DFT results

Formula & Symmetry & Functional & Band centre from the Fermi level (filled shells, Sb 5s) [eV] & Electrons per atom (filled shells, Sb 5p) & Band centre from the Fermi level (filled shells, Sb 5p) [eV] & Electrons per atom (filled shells, S 3p) & Band centre from the Fermi level (filled shells, S 3p) [eV] \\
\hline
La$_{6}$SiSb$_{2}$S$_{3}$ & C2/m & r2SCAN+rVV10 & -9.03 & 3.6 & -2.19 & 4.6 & -4.27 \\